Simulation summary

Q: What does HSE give for ScBiLaO₂ in Cmcm, #63?
A: The computed Eg is 0.0 eV.

Task: estimate the r²SCAN result for Pd₅Si in C2/m, #12.
Answer: heat of formation -0.4 eV atom⁻¹

Task: estimate the r²SCAN with HSE06 band edges result for an oxygen monovacancy in diopside-type MgCaGe₂O₆ (8f site at (0.14, 0.26, 0.66)) (remark: further charges may be stable).
Answer: transition level (+2/0) above Ev 2.53 eV and transition level (+2/0) below Ec 2.64 eV

Q: What does r²SCAN give for InZr₄SiN₂ in P6̄m2, #187?
A: The ρab (phonon-limited, 300 K) is 28.40 uOhm cm, the c-axis ρe-ph at room temperature is 61.02 uOhm cm, the electron-phonon coupling constant λ is 0.491 and the electron mean free path at room temperature is 5.241 nm.

Q: What does r²SCAN give for HfTe in I41md?
A: The maximum ρλ over the transport axes is 660 ×10⁻¹⁶ Ω m².

Q: What does r²SCAN give for InAl7N5AsP2 in Pm (-1% uniaxial strain along [010])?
A: The cell parameter a is 6.026 Å, the length of lattice vector b is 3.417 Å, the length of lattice vector c is 11.22 Å, the volumetric mass density is 3.671 g/cc, the avg. NN distance rNN is 2.013 Å and the shortest P nearest-neighbour distance is 2.229 Å.

Task: estimate the r²SCAN result for Sc8P3Te4Se in R-3m (remark: metallic, and in good metals electrons carry most of the heat).
Answer: B/G 1.49, longitudinal sound velocity 5.61 km/s, transverse speed of sound 3.33 km/s, mean sound velocity vm 3.69 km/s, Debye characteristic temperature 391 K and κL,min 0.87 W/m-K

Task: estimate the r²SCAN result for CaMg2Au4 in I4/mmm.
Answer: ⟨q_Bader⟩(Ca) 1.47 e, ⟨q_Bader⟩(Mg) 1.58 e and ⟨q_Bader⟩(Au) -1.16 e

Q: What does r²SCAN+rVV10 give for OsGd₄Cl₄ in C2/c, #15?
A: The size of the spin moment per gadolinium atom with spin-orbit interaction included is 7.06 μ_B.

Q: What does r²SCAN give for calcium scandium oxide in Fd3̄m, #227?
A: The optical dielectric constant is 3.78, the ionic contribution to the dielectric constant is 12.6, the optical refractive index is 1.94, the double refraction is 0.000, the reflectance R (hν < Eg) is 0.103 and the electronic part of the polarisability (αel) is 10.7 Å³ per formula unit.

Task: estimate the r²SCAN+rVV10 result for amorphous Sn50Ge28W17Al5 oxide (remark: a learned potential made the glass).
Answer: mean Born effective charge of aluminum 3.24 e, mean Born effective charge of germanium 3.56 e, mean Born effective charge of oxygen -1.95 e, mean Born effective charge of tin 4.22 e and mean Born effective charge of tungsten 5.23 e

Q: What does r²SCAN+rVV10 shifted to the HSE06 gap give for silver(I) selenide in P4/nmm, #129?
A: The computed absorption onset relative to the band gap is 1.24 eV, the absorption threshold for vertical transitions at α = 10 μm⁻¹ is 2.20 eV, the optical absorption coefficient for vertical transitions at a wavelength of 589 nm is 0.044 per μm and the ideal solar cell efficiency η (thickness L = 0.5 μm, direct absorption) is 6.2 %.